At the r2SCAN level, LaRh3Pd2 (P6/mmm) shows a magnetization M of 0.00 μB/atom.